Task: estimate the r2SCAN result for Ga2SiGeO6 (P31m).
Answer: cell volume (10 atoms) 120.3 Å³ and volume per atom 12.03 Å³

Task: estimate the r2SCAN result for CsTh2TeSe2 (P-3m1).
Answer: cell volume 201.7 Å³, number of formula units Z 1 and volume per atom 33.61 Å³